Simulation summary

Calculations on the TiH₂(101) (I4/mmm)/LuMg(100) (Pm-3m) interface with r2SCAN+rVV10 yield a work of separation of 2.10 J/m², a shortest distance across of 2.18 Å and a contact potential of 0.959 eV. Calculations on the PtS(112) (P4₂/mmc)/Al₂O₃(0001) (R-3c) interface, coincidence cell 2 with r2SCAN+rVV10 yield a work of separation of 1.17 J/m², a shortest distance across of 2.27 Å and an interface dipole of 0.0616 eV.